First-principles data

Task: estimate the HSE06+SOC result for TeS2 [C2, #5].
Answer: S_undoped(900 K) with DOS scattering 269 μV/K

Task: estimate the r2SCAN+SOC result for 2H-WSe2 (remark: The undoped crystal's own electrons and holes change the coefficient by 10 μV/K or more up to 10¹⁸ per cm³ at 900 K, and the second set's often at heavier doping and lower temperature too. Those values hang on the gap, and on giving electrons and holes the same relaxation time. r2SCAN usually makes a gap too narrow. HSE06 gives these bands a gap of 1.40 eV).
Answer: S_undoped(600 K) with DOS scattering 304 μV/K and S_undoped(900 K) with DOS scattering 202 μV/K

Task: estimate the HSE06+SOC result for BaP8 [P-1, #2].
Answer: S_undoped(900 K) with DOS scattering -118 μV/K

Q: What does r2SCAN+SOC give for Nb2Ru3Si2 [R3m] (remark: The undoped crystal's own electrons and holes change the coefficient by 10 μV/K or more up to 10¹⁸ per cm³ at 300 K, up to 10²⁰ at 600 K and up to 10²⁰ at 900 K, and the second set's often at heavier doping and lower temperature too. Those values, of which some even have their sign reversed, hang on the gap, and on giving electrons and holes the same relaxation time. HSE06 gives these bands a gap of 0.65 eV)?
A: The S_undoped(300 K) with DOS scattering is -310 μV/K, the S_undoped(600 K) with DOS scattering is -220 μV/K and the S_undoped(900 K) with DOS scattering is -178 μV/K.

Q: What does r2SCAN+SOC give for ordered CdSe0.5S0.5 [P-4m2, #115]?
A: The S_undoped(900 K) with DOS scattering is -656 μV/K.